Within r2SCAN+rVV10, LiSe (P63/mmc) is found to have a volume of the unit cell of 153.3 Å³, a number of atoms in the cell of 8 and a volume per atom of 19.16 Å³. RuFe2Al3 (P4/mmm) was studied in DFT-PBEsol, where its volume of the unit cell equals 72.83 Å³ and its number of formula units Z equals 1. wurtzite GaN (P63mc) was studied in HSE06+D3, where its unit cell volume (4 atoms) equals 44.48 Å³. Within MACE-MPA-0 (machine-learned potential), Co₂GaGe (Fm-3m, cubic) is found to have a unit-cell volume (16 atoms) of 190.7 Å³. Co₂NiPt₄Ru (P2/m, monoclinic) was studied in PET-OMat-S (machine-learned potential), where its conventional cell volume equals 110.1 Å³ and its number of formula units Z equals 1. Fe₂Ge₃ (P-4c2, tetragonal) was studied in PBE0, where its volume of the unit cell equals 295.0 Å³ and its number of formula units Z equals 4. Within DFT (r2SCAN), Cu₄Nb (Immm, orthorhombic) is found to have a cell volume of 127.9 Å³ and a number of formula units Z of 2. Within r2SCANh, reedmergnerite (BNaO₈Si₃) is found to have a unit cell volume (Z = 2) of 292.2 Å³.